Simulation summary

Task: estimate the r2SCAN meta-GGA result for Cs2C2 (P-62m).
Answer: C–C nearest-neighbor distance 1.26 Å and nearest-neighbour Cs–C distance 3.26 Å